La4Rh3Au [Pmm2]
functional: r2SCAN
worst-axis resistivity scaling figure of merit ρ0 × λ: 22.5 ×10⁻¹⁶ Ω m²